First-principles data

GGA-PBEsol gives ordered Cd<sub>0.4</sub>Zn<sub>0.6</sub>S<sub>0.6</sub>Se<sub>0.4</sub> (Imm2) (biaxial ε<sub>∥</sub> = +2%, (010) plane) (remark: doubtful) a relative permittivity ε<sub>r</sub> (electronic contribution, averaged over directions) of 6.904 and an orientationally averaged refractive index in the long-wavelength limit of 2.627.
GGA-PBEsol predicts that CaP<sub>2</sub>N<sub>4</sub> (Cc) has a relative permittivity ε<sub>r</sub> (electronic contribution, averaged over directions) of 4.538 and an orientationally averaged refractive index in the long-wavelength limit of 2.130.
PBEsol+U predicts that ZnV2O6 (Amm2) (at 8 GPa) has a relative permittivity ε<sub>r</sub> (electronic contribution, averaged over directions) of 4.000 and an orientationally averaged refractive index in the long-wavelength limit of 2.000.
SOGGA predicts that Na2PbHgCl6 (R3) (-0.75% uniaxial strain along [1-100]) has a relative permittivity ε<sub>r</sub> (electronic contribution, averaged over directions) of 3.869 and an orientationally averaged refractive index in the long-wavelength limit of 1.967.
GGA-PBEsol gives MgSSeTeZn₂ (P1) (remark: doubtful) a relative permittivity ε<sub>r</sub> (electronic contribution, averaged over directions) of 6.619 and an orientationally averaged refractive index in the long-wavelength limit of 2.573.
GGA-PBEsol gives Ca3Al2Te6 (R3) (-2% biaxial strain in the (0001) plane) (remark: doubtful) a relative permittivity ε<sub>r</sub> (electronic contribution, averaged over directions) of 7.375 and an orientationally averaged refractive index in the long-wavelength limit of 2.716.
AK13 gives Al4Si3GeP4 (Cm) a relative permittivity ε<sub>r</sub> (electronic contribution, averaged over directions) of 7.920 and an orientationally averaged refractive index in the long-wavelength limit of 2.814.
r²SCAN+D3(BJ)-ATM gives Ba<sub>8</sub>P<sub>4</sub>SO (C2/m) a relative permittivity ε<sub>r</sub> (electronic contribution, averaged over directions) of 7.120 and an orientationally averaged refractive index in the long-wavelength limit of 2.668.
r²SCAN+D4 predicts that CaGa2SiPN3 (Cm) has a relative permittivity ε<sub>r</sub> (electronic contribution, averaged over directions) of 6.670 and an orientationally averaged refractive index in the long-wavelength limit of 2.583.
r²SCAN gives Cs<sub>4</sub>AuCuAs<sub>2</sub> (C2/m) (pressure: 4 GPa) (remark: doubtful) a relative permittivity ε<sub>r</sub> (electronic contribution, averaged over directions) of 7.237 and an orientationally averaged refractive index in the long-wavelength limit of 2.690.
N12 predicts that ZnO (I4/m) has a relative permittivity ε<sub>r</sub> (electronic contribution, averaged over directions) of 3.601 and an orientationally averaged refractive index in the long-wavelength limit of 1.898. In experiments on ZnO (wurtzite, P63mc), the electronic permittivity is 3.75 and the refractive index is 2 (300 K).
SOGGA11 gives ZnCl2 (I-42d) a relative permittivity ε<sub>r</sub> (electronic contribution, averaged over directions) of 2.698, an orientationally averaged refractive index in the long-wavelength limit of 1.643 and an optical anisotropy Δn (n<sub>e</sub> − n<sub>o</sub>) of 0.024. Measurements on it find a refractive index of 1.713 (α, at 589 nm, higher of two principal indices).
AM05 gives SiGeO4 (Pnc2) a relative permittivity ε<sub>r</sub> (electronic contribution, averaged over directions) of 3.875 and an orientationally averaged refractive index in the long-wavelength limit of 1.968.